Computed values

Within DFT-r2SCAN, MnO2 [Pnnm] is found to have a volume of the conventional unit cell (6 atoms) of 54.97 Å³ and a volume per atom of 9.162 Å³. Within DFT-r2SCAN, CoPt3 [Pm-3m] is found to have a volume of the conventional unit cell of 58.00 Å³ and a number of atoms in the cell of 4. cubic PtAu [Pm-3m] was studied in EAM (force field), where its unit cell volume equals 32.60 Å³ and its number of formula units Z equals 1. Within PET-OMAD-S+D3(BJ) (machine-learned potential), rhombohedral Tl<sub>4</sub>SnSe<sub>8</sub> [R3m] is found to have a cell volume (hexagonal axes) of 1058 Å³, a number of formula units Z of 3 and a volume per atom of 27.13 Å³.